Simulation summary

## triclinic NaCuI₂Br₆ (P-1)
r2SCAN+rVV10 results
average partial charge on sodium by Bader partitioning: 0.87 e
average partial charge on copper by Bader partitioning: 0.81 e
average partial charge on iodine by Bader partitioning: 0.25 e
average partial charge on bromine by Bader partitioning: -0.36 e